First-principles data

| compound | space group | system | method | static dielectric constant |
|---|---|---|---|---|
| Y3IrO6 | R-3 | - | r²SCAN | 13 |
| Al$_{2}$CdSe$_{3}$Te | P1 | - | PBEsol | 10 |
| Zr₂FePtBi₂ | I4̄2d | - | r²SCAN | 32 |
| K$_{2}$B$_{2}$S$_{7}$ | C2/c | - | r²SCAN | 6 |
| Sc$_{2}$OSeF$_{2}$ | R-3m | lattice fixed to that of Lu$_{2}$OSeF$_{2}$ | PBEsol | 56 |
| ordered CaAl$_{0.5}$In$_{1.5}$O$_{4}$ | Pm | - | PBEsol | 17 |
| GaY$_{2}$SbO$_{7}$ | Imma | - | r²SCAN | 20 |
| ordered BeZnSe$_{0.5}$Te$_{1.5}$ | Cm | - | PBEsol | 10 |